crystal  space group  theory  remark  total magnetic moment per formula unit [μB]
Mn4AlSi3N8  P-4  DFT-r2SCAN  -  0.67
K3LiZn2F9  P-3m1  DFT-r2SCAN  -  1.00
aluminum nitride (AlN)  -  DFT-HSE06  -  0.00
Zr2VAl3  R-3m  r2SCAN-L  -  0.00
KLiZnO2  C2/m  HSE06+D3  -  0.00
strontium nickel tungstate (Sr2NiWO6)  P2  r2SCAN+U  -  0.00
Pt2SnSb2Te  P21  r2SCAN+rVV10  -  0.00
Ba6Ag5  C2/m  DFT-r2SCAN  -  0.00
NbVN2  P4/mmm  DFT-PBE  another spin order may be lower  0.96
Tl2BaSe2  R-3m  r2SCAN+rVV10  -  0.00
BaCu2SiSe4  I222  r2SCAN+rVV10  -  0.00
potassium tetrafluoromanganate(III) (KMnF4)  C2/m  r2SCAN+U+rVV10  the magnetic order is undecided  4.00